First-principles data

LaCu₅ in F4̄3m / r²SCAN / reflectivity for light of wavelength 450 nm: 49 % / reflectivity for light of wavelength 550 nm: 57 % / reflectivity for light of wavelength 633 nm: 56 % / reflectivity for light of wavelength 650 nm: 56 %
BaLuCuTe₃ in Cmcm / r²SCAN / atomic volume: 30.8 A^3/atom
Sc7CoBr12 in R-3, Hf substituting for Sc (next to 5 Br and 1 Co), 7.14% Hf / B3LYP (remark: doubtful) / computed largest energy gap near the Fermi level: 0.821 eV
NbCr2Ni9 in P4/mmm / r²SCAN / electric field gradient Vzz at Nb: 0.20 ×10²¹ V/m² / EFG asymmetry parameter η at the Nb site: 0.00 / magnitude of the Nb quadrupole coupling constant: 1.53 MHz / highest zero-field quadrupole resonance frequency of the Nb nuclei: 0.255 MHz / electric field gradient Vzz at Cr: -0.45 ×10²¹ V/m² / EFG asymmetry parameter η at the Cr site: 0.00